formula; symmetry; case; functional; result
Na2LiPSe4; I-4; -; r²SCAN+rVV10; "dNN(P–Se) 2.21 angstrom; dNN(Li–Se) 2.53 angstrom; dNN(Na–Se) 2.86 angstrom"
ZnGaAlTe3Se; P1; -; r²SCAN + spin-orbit coupling; S_undoped(900 K) with DOS scattering -430 uV/K
trigonal Na9O2Br3; P-3m1; -; r²SCAN shifted to the HSE06 gap; "theoretical absorption onset energy minus bandgap 0.55 eV; direct absorption edge (α = 10 μm⁻¹) 1.60 eV; direct contribution to the absorption coefficient at 589 nm 31 per μm; ideal solar cell efficiency η (thickness L = 0.5 μm, direct absorption) 17.4 %"
triclinic CuAu3O6; P1; temperature: 900, bands: hse06, carriers: electrons, doping: 19; r²SCAN's bands fitted to HSE06's (with spin-orbit coupling); bandgap of the input band structure (HSE06 with SOC) 1.76 eV
monoclinic Sc3OsC4; C2/m; -; HSE06 + spin-orbit coupling; "ratio of electrical conductivity to relaxation time along the highest-conductivity axis at 300 K without doping 260 ×10¹⁸ per Ω m s; ratio of electrical conductivity to relaxation time along the highest-conductivity axis at 600 K without doping 260 ×10¹⁸ per Ω m s; ratio of electrical conductivity to relaxation time along the highest-conductivity axis at 900 K without doping 260 ×10¹⁸ per Ω m s; undoped σ/τ along the second-best conducting axis at 300 K 100 ×10¹⁸ per Ω m s; undoped σ/τ along the second-best conducting axis at 600 K 98 ×10¹⁸ per Ω m s; undoped σ/τ along the second-best conducting axis at 900 K 96 ×10¹⁸ per Ω m s"
PbCuCoF6; C2/c; -; r²SCAN+U; "E above hull 38 meV/atom; ρ_calc 5.63 g/cm³; E_form (SOC) -2.188 eV/atom"
zinc blende AlAs; -; -; AFQMC on cohesion (against r²SCAN); change in cohesive energy on going from DFT to auxiliary-field QMC 0.04 eV/atom
trigonal MgNiMnF6; P-31c; -; r²SCAN+U; "magnetic moment on the nickel atom -1.74 Bohr magnetons; magnetic moment on the manganese atom 4.31 Bohr magnetons"
BaSrZnF6; P-31c; -; r2SCAN meta-GGA; "E above hull 111 meV/atom; cohesive energy 4.75 eV/atom; ρ_calc 4.16 g/cm³"
hexagonal Ta2AlB6; P6/mmm; -; r2SCAN meta-GGA; "tantalum electric field gradient (Vzz) 7.15 ×10²¹ V/m²; ηQ(Ta) 0.00; abs(CQ) for Ta 548 MHz; maximum tantalum nuclear quadrupole resonance (NQR) frequency 118 MHz; aluminum electric field gradient (Vzz) 0.79 ×10²¹ V/m²; ηQ(Al) 0.00"
hexagonal Ba3Ru(CN)3; P63/m; -; r2SCAN meta-GGA; volume 21.6 A^3/atom
naldrettite (Pd2Sb); -; -; r2SCAN meta-GGA; bulk modulus B0 138 GPa
orthorhombic VNi5; Cmmm; +3% uniaxial strain along [001]; AM05; DOS within ~0.2 eV of EF 1.074 states/eV per atom
BiTiSbO6; P312; -; r2SCAN meta-GGA; "phonon free energy Fph(50 K) 65 meV/atom; phonon free energy Fph(100 K) 63 meV/atom; phonon free energy Fph(200 K) 53 meV/atom; phonon free energy Fph(298 K) 35 meV/atom; phonon free energy Fph(600 K) -55 meV/atom; phonon free energy Fph(1000 K) -230 meV/atom"
hexagonal W3Te2Se4; P-6m2; -; HSE06 + spin-orbit coupling; "undoped electrical conductivity over relaxation time at 600 K 0.0038 ×10¹⁸ per Ω m s; undoped electrical conductivity over relaxation time at 900 K 0.074 ×10¹⁸ per Ω m s"
Eu2GeSe4; P21/m; -; r²SCAN+rVV10; electron effective mass m* 0.94 mₑ